Simulation summary

r²SCAN run on CaFe2O4-type magnesium aluminate finished: net magnetic moment = 0.00 μB per formula unit
r²SCAN+U run on F9Rb3V2 [R3m] finished: total magnetic moment = 0.00 μB per formula unit
r²SCAN run on Co6NiRh [Amm2] finished: magnetic moment per formula unit = 13.22 μB
r²SCAN+rVV10 run on ClFO6Te2Y6 [R3m] finished: total magnetic moment = 0.00 μB per formula unit
revPBE+D3 run on half-Heusler titanium cobalt antimonide [F-43m] finished: net moment per formula unit = 0.00 μB
r²SCAN run on Co2Fe5Ga [P4/mmm] (remark: the magnetic order is undecided) finished: total spin moment = 16.91 μB per formula unit
r²SCAN run on V2Pd8Ga [C2/m] finished: total magnetic moment = 0.00 μB/formula unit
r²SCAN run on Al4CeCu3O12 [Im-3] (remark: the magnetic order is undecided) finished: magnetic moment = 1.0 μB per formula unit